Calculated properties

tetragonal Zn2OS (I-42d) (for T = 300 K) was studied in r2SCAN, where its frequency at 50% cumulative lattice thermal conductivity equals 54 1/cm and its frequency at 90% cumulative lattice thermal conductivity equals 106 1/cm.

monoclinic C5H4F2OS2 (C2/c) (+1% (100) biaxial strain) was studied in HSE06+D3, where its cell volume per atom equals 13 Å^3/atom.

Within MACE-MPA-0 (machine-learned potential), La2NiPdZn (Imm2) is found to have a bulk modulus B of 65 GPa.

Within HISS, orthorhombic LaYRhPd (Amm2) (with the lattice vectors of LaYRhNi) is found to have a calculated bandgap energy of 0.0 eV.

Within r2SCAN + spin-orbit coupling, electrons in As2SeS2 (P21/c) is found to have a 600 K Seebeck coefficient when doped to 1e+18 carriers per cubic centimeter of -540 μV K⁻¹, a 600 K Seebeck coefficient when doped to 1e+19 carriers per cubic centimeter of -344 μV K⁻¹ and a 600 K Seebeck coefficient when doped to 1e+20 carriers per cubic centimeter of -160 μV K⁻¹.

orthorhombic Ti3Pt3GeSi2 (Imm2) was studied in PBEsol, where its polycrystalline shear wave velocity equals 2.739 km s⁻¹ and its elastic Debye temperature θD equals 356.4 K.

A neutral N vacancy in MgGa2SiN4 (I-42m) (N-rich) was studied in r2SCAN, where its ΔEf equals 4.8 eV.

Within r2SCAN+rVV10, Fr2AgCl4 (P4/mmm) is found to have a me* (DOS) of 21 mₑ, a Nc at 300 K of 2.4e+21 cm⁻³, an energy separation to the next conduction band of the same spin of 2.95 eV, an effective hole mass of 23 mₑ, a hole DOS effective mass of 16 mₑ and an effective density of states in the valence band at 300 K of 1.6e+21 cm⁻³.

Within r2SCAN+rVV10, a-Ge–Sb–Te–Se (50 at.% Ge, 5 at.% Sb, 18 at.% Te and 27 at.% Se) (remark: a learned potential made the glass) is found to have a density of 5.14 g/cm³.

rhombohedral Zr2TaC (R-3m) was studied in r2SCAN, where its logarithmic average phonon frequency ω_log in r2SCAN equals 9.2 meV, its r2SCAN London penetration depth λL in the clean limit equals 63 nm, its clean-limit coherence length (r2SCAN) equals 48 nm, its superconducting gap variation over the Fermi surface (r2SCAN) equals 64 % and its electron–phonon coupling constant times mean square phonon energy in r2SCAN equals 315 meV².

Within r2SCAN+U, rhombohedral CuHPO4 (R-3) is found to have an average Bader volume of Cu of 10.9 Å3, an average Bader volume of H of 1.7 Å3, an average Bader volume of P of 2.7 Å3 and an average Bader volume of O of 14.7 Å3.

Electrons as charge carriers in orthorhombic ScNbO4 (Pnc2) was studied in HSE06 + spin-orbit coupling, where its (PF/τ)_max (300 K) equals 17 ×10¹⁰ W/(m K² s), its (PF/τ)_max (600 K) equals 32 ×10¹⁰ W/(m K² s) and its (PF/τ)_max (900 K) equals 34 ×10¹⁰ W/(m K² s).

monoclinic Sb2P4O13 (C2/c) was studied in r2SCAN+rVV10, where its principal component of the electric field gradient at the antimony site equals -27.1 ×10²¹ V/m², its ηQ(Sb) equals 0.15, its Sb quadrupolar coupling magnitude equals 356 MHz and its frequency of the uppermost Sb NQR line equals 106 MHz.

Within r2SCAN, rhombohedral Y8NSe3S3 (R-3m) is found to have a principal component of the electric field gradient at the nitrogen site of -0.06 ×10²¹ V/m², a ηQ(N) of 0.00, a N quadrupolar coupling magnitude of 0.032 MHz, a frequency of the uppermost N NQR line of 0.024 MHz, a principal component of the electric field gradient at the selenium site of 2.45 ×10²¹ V/m² and a ηQ(Se) of 0.18.

Within MACE-MPA-0 (machine-learned potential), cubic K2NbRuO6 (Fm-3m) (remark: without LO-TO splitting) is found to have a maximum zone-center phonon frequency (no LO-TO splitting) of 788 1/cm.

rhombohedral La4YSc3Se8 (R-3m) was studied in r2SCAN, where its ΔHf equals -2.0 eV per atom.

Within PET-OMAD-S+D3(BJ) (machine-learned potential), trigonal SbSeBr (P3m1) is found to have a cell volume per atom of 27 Å^3/atom.

Within r2SCAN + spin-orbit coupling, rhombohedral YNi9In2 (R-3m) is found to have an orbital moment μL of Y for spins parallel to the a axis of -0.002 μB.

hexagonal ScHf3C2Te2 (P-6m2) was studied in LDA (remark: doubtful: it includes the strain energy of another functional's geometry), where its ΔHf equals -0.9 eV per atom.

hexagonal Hf3Rh2Ga3 (P-62m) was studied in r2SCAN, where its calculated band gap in the presence of spin-orbit coupling equals 0.00 eV.

Within PBEsol, trigonal Rh2Au (P-3m1) is found to have an elastic Debye temperature θD of 341.4 K.

Within AM05, gamma-Cu3Sn (Fm-3m) (at 16 GPa) is found to have a DOS within ~0.2 eV of EF of 0.192 states/eV per atom and a mean Fermi speed of 13.09 10⁵ m/s.

I-42m Zr3GeO8(001) on I4/mmm SrO2(001) was studied in r2SCAN+rVV10 with HSE06 band edges, where its valence band offset of Zr3GeO8 with respect to SrO2 equals -1.76 eV and its conduction band offset of Zr3GeO8 with respect to SrO2 equals -0.75 eV.

orthorhombic Y7Ni2Se2 (Imm2) was studied in r2SCAN, where its logarithmic volume derivative of the magnetic moment equals 1.92 and its bulk modulus under hydrostatic loading equals 63.6 GPa.

Within r2SCAN, Mn_Fe (next to 8 Fe) in rhombohedral Fe5Co3 (R-3m) (1 out of 20) is found to have a length of lattice vector a of 4.018 angstrom, a cell length c of 19.70 angstrom, a mean distance between the dopant and its 8 nearest neighbours of 2.500 angstrom and a volume change per atom of 0.702 %.

orthorhombic SrPtGa2Si (Imm2) was studied in r2SCAN, where its unscreened Drude plasma energy equals 5.03 eV, its lowest of the three principal unscreened plasma energies equals 4.16 eV, its energy of the lowest plasmon mode equals 14.33 eV, its solar absorptance of an opaque sample equals 43 %, its T_vis of a 10 nm film equals 22 % and its hyperbolic bandwidth equals 0.00 eV.

monoclinic BaCuSiTe3 (Pc) was studied in an optimally tuned hybrid with spin-orbit coupling, where its calculated bandgap energy equals 2.4 eV. Experiment gives BaCuSiTe3 (monoclinic) a band gap of 1.65 eV.

Within MN12-SX, cubic TiIrCoAl (F-43m) is found to have a calculated bandgap energy of 0.0 eV.

Within r2SCAN+rVV10, LiTa3O8 (C2/c) is found to have a r2SCAN+rVV10 work of adhesion Wad with Ag(001) of 0.47 J/m^2, an interface energy with Ag(001) (r2SCAN+rVV10) of 2.02 J/m^2 and a r2SCAN+rVV10 wetting ratio with Ag(001) of 0.19.

Within r2SCAN+rVV10, amorphous Al39Hf25Sr21Y15 oxide (remark: a learned potential made the glass) is found to have an optical dielectric constant of 3.39 and an εs of 13.7.

Within r2SCAN, orthorhombic Sc3RhAg2 (Cmmm) is found to have an absorptive part of the interband relative permittivity at 0.5 eV of 58, an absorptive part of the interband relative permittivity at 0.75 eV of 23, an absorptive part of the interband relative permittivity at 1 eV of 14, an absorptive part of the interband relative permittivity at 1.25 eV of 10, an absorptive part of the interband relative permittivity at 1.5 eV of 8.3 and an absorptive part of the interband relative permittivity at 2 eV of 6.7.

orthorhombic La2CuSbS5 (Ima2) was studied in r2SCAN, where its me* (DOS) equals 2.0 mₑ, its Nc at 300 K equals 6.9e+19 cm⁻³, its energy separation to the next conduction band equals 0.40 eV, its effective hole mass equals 2.2 mₑ, its hole DOS effective mass equals 3.2 mₑ and its effective density of states in the valence band at 300 K equals 1.5e+20 cm⁻³.